Compound  Space group  Theory  Result
Sr2Ti2As2OF2  I4/mmm  SevenNet-0 (machine-learned potential)  volume of the unit cell 329.4 Å³; number of formula units Z 2; volume per atom 18.30 Å³
Ni5Pd7  #12  r2SCAN meta-GGA  volume of the unit cell (24 atoms) 321.8 Å³
AgGaTe2  #216  PET-OMAD-S (machine-learned potential)  volume of the unit cell (Z = 16) 1956 Å³
CuAlTeS  Cc  B3LYP  volume of the unit cell 381.3 Å³; number of atoms in the cell 16; volume per atom 23.83 Å³
Cd3HgTe4  #215  DFT (PBEsol)  volume of the unit cell (8 atoms) 276.1 Å³
HfSiC2  #156  PET-MAD-S 1.6 (machine-learned potential)  volume of the unit cell (Z = 1) 52.38 Å³
HfSe2  #14  DFT (PBEsol)  volume of the unit cell 268.0 Å³; number of formula units Z 4; volume per atom 22.33 Å³
AgCu2In4  #166  HISS  volume of the unit cell (hexagonal axes, 21 atoms) 440.9 Å³
CsRb3Gd4S8  #166  HSE06 hybrid DFT  volume of the unit cell (hexagonal axes) 1374 Å³; number of atoms in the cell 48
Sr2Zn2As3  #12  r2SCAN meta-GGA  volume of the unit cell 672.0 Å³; number of atoms in the cell 28
RbCsBr2  #166  HSE06 hybrid DFT  volume of the unit cell (hexagonal axes, 12 atoms) 551.3 Å³; volume per atom 45.94 Å³
Ti2PtPdIn2  #187  DFT-LDA  volume of the unit cell 98.80 Å³; number of atoms in the cell 6